Within r2SCAN+rVV10 with HSE06 band edges, terbium replacing silver in Ag1 Cs1 Hf1 Te3 (P2<sub>1</sub>/m) (remark: further charges may be stable) is found to have a ZPL energy for electron capture by the +2 charge state of 0.40 eV, a lattice reorganization energy λ (e⁻ capture, initial q = +2) of 0.20 eV, an average phonon energy for electron capture in charge state +2 of 8 meV, a lower-bound Huang-Rhys factor for capture of an electron by the defect with charge +2 of 26.4 and a classical ΔE<sub>b</sub> for nonradiative electron capture at charge +2 of 0.05 eV.

Within r2SCAN with HSE06 band edges, Bi vacancy in Cs5BiMo4O16 (C2/c) (remark: further charges may be stable) is found to have a ZPL energy for electron capture by the -2 charge state of 2.89 eV, a lattice reorganization energy λ (e⁻ capture, initial q = -2) of 0.82 eV, an average phonon energy for electron capture in charge state -2 of 68 meV, a classical ΔE<sub>b</sub> for nonradiative electron capture at charge -2 of 1.32 eV, an emission peak energy for radiative electron capture in charge state -2 of 2.07 eV and a free-to-bound emission linewidth at 300 K (electron capture in charge state -2) of 0.60 eV.